{"compound": "LiNbO3-type zinc metagermanate", "system": "n-type carriers", "method": "r2SCAN + SOC", "highest power factor over relaxation time (300 K) [×10¹⁰ W/(m K² s)]": 2.1, "highest power factor over relaxation time (600 K) [×10¹⁰ W/(m K² s)]": 5.7, "highest power factor over relaxation time (900 K) [×10¹⁰ W/(m K² s)]": 10}
{"compound": "WMo3Te2S6", "space_group": "P-6m2, no. 187", "system": "mobile holes (h⁺)", "method": "r2SCAN + SOC", "remark": "The undoped crystal's own electrons and holes change the coefficient by 10 μV/K or more up to 10²⁰ per cm³ at 300 K, up to 10²⁰ at 600 K and up to 10²¹ at 900 K, and the second set's often at heavier doping and lower temperature too. Those values, of which some even have their sign reversed, hang on the overlap, and on giving electrons and holes the same relaxation time. r2SCAN can close a real gap", "highest power factor over relaxation time (300 K) [×10¹⁰ W/(m K² s)]": 2.5, "highest power factor over relaxation time (600 K) [×10¹⁰ W/(m K² s)]": 4.2, "highest power factor over relaxation time (900 K) [×10¹⁰ W/(m K² s)]": 4.6}
{"compound": "Bi2TeSe2", "space_group": "R3m, no. 160", "system": "n-type carriers", "method": "HSE06 + SOC", "highest power factor over relaxation time (with a coefficient of at least 100 microvolt per K, 300 K) [×10¹⁰ W/(m K² s)]": 1.0, "highest power factor over relaxation time (with a coefficient of at least 100 microvolt per K, 600 K) [×10¹⁰ W/(m K² s)]": 6.0, "highest power factor over relaxation time (with a coefficient of at least 100 microvolt per K, 900 K) [×10¹⁰ W/(m K² s)]": 12}
{"compound": "grumiplucite (Bi2HgS4)", "system": "mobile holes (h⁺)", "method": "HSE06 + SOC", "highest power factor over relaxation time (300 K) [×10¹⁰ W/(m K² s)]": 11, "highest power factor over relaxation time (600 K) [×10¹⁰ W/(m K² s)]": 25, "highest power factor over relaxation time (900 K) [×10¹⁰ W/(m K² s)]": 36}
{"compound": "SnGeTe2", "space_group": "Pm, no. 6", "system": "mobile holes (h⁺)", "method": "r2SCAN + SOC", "remark": "The undoped crystal's own electrons and holes change the coefficient by 10 μV/K or more up to 10¹⁸ per cm³ at 300 K, up to 10¹⁹ at 600 K and up to 10¹⁹ at 900 K, and the second set's often at heavier doping and lower temperature too. Those values hang on the gap, and on giving electrons and holes the same relaxation time. r2SCAN usually makes a gap too narrow. HSE06 gives these bands a gap of 0.16 eV", "highest power factor over relaxation time (with a coefficient of at least 100 microvolt per K, 300 K) [×10¹⁰ W/(m K² s)]": 15}
{"compound": "gallium niobate", "space_group": "Pnc2, no. 30", "system": "mobile holes (h⁺)", "method": "HSE06 + SOC", "highest power factor over relaxation time (300 K) [×10¹⁰ W/(m K² s)]": 15, "highest power factor over relaxation time (600 K) [×10¹⁰ W/(m K² s)]": 27, "highest power factor over relaxation time (900 K) [×10¹⁰ W/(m K² s)]": 37}
{"compound": "Ga2Al4O9", "space_group": "P-3c1, no. 165", "system": "n-type carriers", "method": "HSE06 + SOC", "highest power factor over relaxation time (300 K) [×10¹⁰ W/(m K² s)]": 2.5, "highest power factor over relaxation time (600 K) [×10¹⁰ W/(m K² s)]": 7.3, "highest power factor over relaxation time (900 K) [×10¹⁰ W/(m K² s)]": 13}
{"compound": "cesium trifluoromethoxide", "space_group": "P21/c, no. 14", "system": "n-type carriers", "method": "r2SCAN + SOC", "highest power factor over relaxation time (300 K) [×10¹⁰ W/(m K² s)]": 3.1, "highest power factor over relaxation time (600 K) [×10¹⁰ W/(m K² s)]": 8.5, "highest power factor over relaxation time (900 K) [×10¹⁰ W/(m K² s)]": 16}
{"compound": "breyite (CaSiO3)", "space_group": "P-1", "system": "electrons", "method": "HSE06 + SOC", "highest power factor over relaxation time (300 K) [×10¹⁰ W/(m K² s)]": 2.9, "highest power factor over relaxation time (600 K) [×10¹⁰ W/(m K² s)]": 7.9, "highest power factor over relaxation time (900 K) [×10¹⁰ W/(m K² s)]": 14}
{"compound": "MnAlSi", "space_group": "I4mm", "system": "electrons", "method": "HSE06 + SOC", "highest power factor over relaxation time (300 K) [×10¹⁰ W/(m K² s)]": 25, "highest power factor over relaxation time (600 K) [×10¹⁰ W/(m K² s)]": 65, "highest power factor over relaxation time (900 K) [×10¹⁰ W/(m K² s)]": 97}
{"compound": "Bi3O4F", "space_group": "R-3m, no. 166", "system": "n-type carriers", "method": "r2SCAN + SOC", "highest power factor over relaxation time (300 K) [×10¹⁰ W/(m K² s)]": 34, "highest power factor over relaxation time (600 K) [×10¹⁰ W/(m K² s)]": 62, "highest power factor over relaxation time (900 K) [×10¹⁰ W/(m K² s)]": 76}
{"compound": "strontium hexafluorozirconate", "space_group": "Cmme, no. 67", "system": "mobile holes (h⁺)", "method": "r2SCAN + SOC", "highest power factor over relaxation time (300 K) [×10¹⁰ W/(m K² s)]": 13, "highest power factor over relaxation time (600 K) [×10¹⁰ W/(m K² s)]": 22, "highest power factor over relaxation time (900 K) [×10¹⁰ W/(m K² s)]": 23}
{"compound": "MgZnSe2", "space_group": "I-42d", "system": "electrons", "method": "HSE06 + SOC", "highest power factor over relaxation time (300 K) [×10¹⁰ W/(m K² s)]": 1.7, "highest power factor over relaxation time (600 K) [×10¹⁰ W/(m K² s)]": 4.7, "highest power factor over relaxation time (900 K) [×10¹⁰ W/(m K² s)]": 8.4}
{"compound": "Cd2Sn2SbP3", "space_group": "C2, no. 5", "system": "n-type carriers", "method": "HSE06 + SOC", "highest power factor over relaxation time (with a coefficient of at least 100 microvolt per K, 600 K) [×10¹⁰ W/(m K² s)]": 2.7, "highest power factor over relaxation time (with a coefficient of at least 100 microvolt per K, 900 K) [×10¹⁰ W/(m K² s)]": 7.2}
{"compound": "NaPb2IO6", "space_group": "P21/c, no. 14", "system": "n-type carriers", "method": "r2SCAN + SOC", "highest power factor over relaxation time (300 K) [×10¹⁰ W/(m K² s)]": 4.6, "highest power factor over relaxation time (600 K) [×10¹⁰ W/(m K² s)]": 13, "highest power factor over relaxation time (900 K) [×10¹⁰ W/(m K² s)]": 19}
{"compound": "AgCuCdSiSe4", "space_group": "I-4, no. 82", "system": "n-type carriers", "method": "HSE06 + SOC", "highest power factor over relaxation time (300 K) [×10¹⁰ W/(m K² s)]": 1.5, "highest power factor over relaxation time (600 K) [×10¹⁰ W/(m K² s)]": 4.0, "highest power factor over relaxation time (900 K) [×10¹⁰ W/(m K² s)]": 7.2}
{"compound": "Mg4ZnO5", "space_group": "C2/m", "system": "holes", "method": "r2SCAN + SOC", "highest power factor over relaxation time (300 K) [×10¹⁰ W/(m K² s)]": 28, "highest power factor over relaxation time (600 K) [×10¹⁰ W/(m K² s)]": 50, "highest power factor over relaxation time (900 K) [×10¹⁰ W/(m K² s)]": 59}
{"compound": "Ag2In2Te3S", "space_group": "C2", "system": "holes", "method": "r2SCAN + SOC", "remark": "The undoped crystal's own electrons and holes change the coefficient by 10 μV/K or more up to 10¹⁸ per cm³ at 600 K and up to 10¹⁹ at 900 K, and the second set's often at heavier doping and lower temperature too. Those values, of which some even have their sign reversed, hang on the gap, and on giving electrons and holes the same relaxation time. r2SCAN usually makes a gap too narrow. HSE06 gives these bands a gap of 0.94 eV", "highest power factor over relaxation time (with a coefficient of at least 100 microvolt per K, 300 K) [×10¹⁰ W/(m K² s)]": 5.7}
{"compound": "BaAl2GeS6", "space_group": "P1, no. 1", "system": "n-type carriers", "method": "HSE06 + SOC", "highest power factor over relaxation time (300 K) [×10¹⁰ W/(m K² s)]": 18, "highest power factor over relaxation time (600 K) [×10¹⁰ W/(m K² s)]": 31, "highest power factor over relaxation time (900 K) [×10¹⁰ W/(m K² s)]": 39}
{"compound": "Sr3ZnPtO6", "space_group": "R-3c", "system": "holes", "method": "HSE06 + SOC", "highest power factor over relaxation time (300 K) [×10¹⁰ W/(m K² s)]": 13, "highest power factor over relaxation time (600 K) [×10¹⁰ W/(m K² s)]": 12, "highest power factor over relaxation time (900 K) [×10¹⁰ W/(m K² s)]": 9.6}
{"compound": "TeSO5", "space_group": "P-1", "system": "holes", "method": "r2SCAN + SOC", "remark": "The holes are so heavy that they may hop rather than move in bands, which the calculation assumes", "highest power factor over relaxation time (300 K) [×10¹⁰ W/(m K² s)]": 2.4, "highest power factor over relaxation time (600 K) [×10¹⁰ W/(m K² s)]": 2.5, "highest power factor over relaxation time (900 K) [×10¹⁰ W/(m K² s)]": 2.8}
{"compound": "magnesium silicide", "space_group": "Pnma, no. 62", "system": "mobile holes (h⁺)", "method": "r2SCAN + SOC", "remark": "The undoped crystal's own electrons and holes change the coefficient by 10 μV/K or more up to 10²¹ per cm³ at 300 K, up to 10²¹ at 600 K and up to 10²¹ at 900 K, and the second set's often at heavier doping and lower temperature too. Those values hang on the overlap, and on giving electrons and holes the same relaxation time. r2SCAN can close a real gap", "highest power factor over relaxation time (300 K) [×10¹⁰ W/(m K² s)]": 3.0, "highest power factor over relaxation time (600 K) [×10¹⁰ W/(m K² s)]": 9.8, "highest power factor over relaxation time (900 K) [×10¹⁰ W/(m K² s)]": 16}
{"compound": "Ag3Cu3P2S8", "space_group": "P1, no. 1", "system": "mobile holes (h⁺)", "method": "HSE06 + SOC", "highest power factor over relaxation time (with a coefficient of at least 100 microvolt per K, 300 K) [×10¹⁰ W/(m K² s)]": 3.8}
{"compound": "AgZnPS4", "space_group": "Pna21", "system": "electrons", "method": "r2SCAN + SOC", "highest power factor over relaxation time (300 K) [×10¹⁰ W/(m K² s)]": 10, "highest power factor over relaxation time (600 K) [×10¹⁰ W/(m K² s)]": 24, "highest power factor over relaxation time (900 K) [×10¹⁰ W/(m K² s)]": 31}
{"compound": "tin(IV) selenite", "space_group": "P21/c, no. 14", "system": "n-type carriers", "method": "r2SCAN + SOC", "highest power factor over relaxation time (300 K) [×10¹⁰ W/(m K² s)]": 9.6, "highest power factor over relaxation time (600 K) [×10¹⁰ W/(m K² s)]": 23, "highest power factor over relaxation time (900 K) [×10¹⁰ W/(m K² s)]": 33}
{"compound": "Zn2SnGeAs4", "space_group": "I-4, no. 82", "system": "n-type carriers", "method": "HSE06 + SOC", "highest power factor over relaxation time (with a coefficient of at least 100 microvolt per K, 300 K) [×10¹⁰ W/(m K² s)]": 0.88}
{"compound": "Sn3As4", "space_group": "P-43m, no. 215", "system": "n-type carriers", "method": "HSE06 + SOC", "highest power factor over relaxation time (300 K) [×10¹⁰ W/(m K² s)]": 9.1, "highest power factor over relaxation time (600 K) [×10¹⁰ W/(m K² s)]": 32, "highest power factor over relaxation time (900 K) [×10¹⁰ W/(m K² s)]": 65}
{"compound": "Ag2SiSe3", "space_group": "Cmc21, no. 36", "system": "n-type carriers", "method": "HSE06 + SOC", "highest power factor over relaxation time (300 K) [×10¹⁰ W/(m K² s)]": 1.7, "highest power factor over relaxation time (600 K) [×10¹⁰ W/(m K² s)]": 4.6, "highest power factor over relaxation time (900 K) [×10¹⁰ W/(m K² s)]": 8.3}
{"compound": "TeSe3O9", "space_group": "Cc, no. 9", "system": "n-type carriers", "method": "HSE06 + SOC", "highest power factor over relaxation time (300 K) [×10¹⁰ W/(m K² s)]": 5.4, "highest power factor over relaxation time (600 K) [×10¹⁰ W/(m K² s)]": 7.3, "highest power factor over relaxation time (900 K) [×10¹⁰ W/(m K² s)]": 6.8}
{"compound": "arsenopyrite iron arsenic sulfide", "system": "mobile holes (h⁺)", "method": "r2SCAN + SOC", "remark": "The undoped crystal's own electrons and holes change the coefficient by 10 μV/K or more up to 10¹⁸ per cm³ at 600 K and up to 10²⁰ at 900 K, and the second set's often at heavier doping and lower temperature too. Those values, of which some even have their sign reversed, hang on the gap, and on giving electrons and holes the same relaxation time. r2SCAN usually makes a gap too narrow", "highest power factor over relaxation time (300 K) [×10¹⁰ W/(m K² s)]": 26, "highest power factor over relaxation time (600 K) [×10¹⁰ W/(m K² s)]": 32, "highest power factor over relaxation time (900 K) [×10¹⁰ W/(m K² s)]": 31}
{"compound": "YCuMgTe3", "space_group": "P21/m, no. 11", "system": "n-type carriers", "method": "HSE06 + SOC", "highest power factor over relaxation time (with a coefficient of at least 100 microvolt per K, 300 K) [×10¹⁰ W/(m K² s)]": 3.8, "highest power factor over relaxation time (with a coefficient of at least 100 microvolt per K, 900 K) [×10¹⁰ W/(m K² s)]": 23}
{"compound": "AgB3O5", "space_group": "Pna21, no. 33", "system": "mobile holes (h⁺)", "method": "r2SCAN + SOC", "remark": "The holes are so heavy that they may hop rather than move in bands, which the calculation assumes", "highest power factor over relaxation time (300 K) [×10¹⁰ W/(m K² s)]": 5.8, "highest power factor over relaxation time (600 K) [×10¹⁰ W/(m K² s)]": 6.2, "highest power factor over relaxation time (900 K) [×10¹⁰ W/(m K² s)]": 5.8}